Task: estimate the DFT (r2SCAN) result for triclinic Nd2 O13 Te2 W2 in P-1.
Answer: C24 -6.6 GPa, C25 3.0 GPa, C26 -1.0 GPa, C34 6.6 GPa, C35 -1.2 GPa and C36 -1.9 GPa

Q: What does DFT (r2SCAN) give for hexagonal calcium magnesium aluminum oxide (CaMg2Al6O12) in P-6?
A: The C11 is 407 GPa, the C12 is 143 GPa, the C13 is 89.6 GPa, the C33 is 499 GPa and the C44 is 119 GPa.

Task: estimate the r2SCAN+rVV10 result for monoclinic yttrium iridium iodide (Y3IrI3) in P21/m.
Answer: C11 50.4 GPa, C12 21.8 GPa, C13 9.5 GPa, C22 62.0 GPa, C23 13.7 GPa and C33 60.4 GPa

Q: What does r2SCAN+rVV10 give for triclinic C7H8MnN4O3 in P-1?
A: The C11 is 36.7 GPa, the C12 is 16.4 GPa, the C13 is 23.6 GPa, the C22 is 52.4 GPa, the C23 is 22.4 GPa and the C33 is 83.5 GPa.

Task: estimate the DFT (r2SCAN) result for tetragonal strontium nickel phosphide (SrNi4P3) in P4/mmm.
Answer: C11 209 GPa, C12 74.2 GPa, C13 81.8 GPa, C33 129 GPa, C44 39.9 GPa and C66 39.0 GPa

Task: estimate the r2SCAN+U and HSE06 result for rhombohedral Fe3 Ni2 O24 P6 Te1 in R3.
Answer: C15 1.2 GPa

Task: estimate the DFT (r2SCAN) result for tetragonal intermetallic Nb2PtCu in P4/mmm.
Answer: C11 250 GPa, C12 201 GPa, C13 160 GPa, C33 331 GPa, C44 122 GPa and C66 93.6 GPa

Task: estimate the r2SCAN+U result for Na2VOF4 in C2/c.
Answer: C11 90.4 GPa, C12 20.2 GPa, C13 39.7 GPa, C22 66.1 GPa, C23 26.6 GPa and C33 91.0 GPa